DFT results

DFT (r2SCAN) gives Na3WN3 (space group Aem2) a conventional cell volume of 432.6 Å³, a number of formula units Z of 4 and a volume per atom of 15.45 Å³.

GFN1-xTB (tight binding) predicts that InP (space group Cmc21) has a volume of the conventional unit cell (8 atoms) of 213.6 Å³ and a volume per atom of 26.71 Å³.

PET-OMat-S (machine-learned potential) predicts that NiCoSe₃ (space group Cmc2₁, No. 36) has a cell volume V (Z = 4) of 339.0 Å³.

r²SCAN+rVV10 predicts that TlTh₂Se₆ (space group Immm, No. 71) has a cell volume of 512.5 Å³ and a number of formula units Z of 2.

SevenNet-l3i5 (machine-learned potential) gives Co (space group I4/mmm, No. 139) a volume of the unit cell of 21.99 Å³ and a number of atoms in the cell of 2.

DFT (r2SCAN) predicts that Sr₂CaRhO₆ (space group P2₁/c, No. 14) has a unit cell volume (Z = 2) of 273.2 Å³ and a volume per atom of 13.66 Å³.

DFT-PBEsol gives Ta₄VMn₅ (space group P4/mmm, No. 123) a unit cell volume of 133.9 Å³ and a number of formula units Z of 1.

rev-vdW-DF2 gives BTe (space group Fmm2, No. 42) a cell volume (Z = 8) of 337.5 Å³.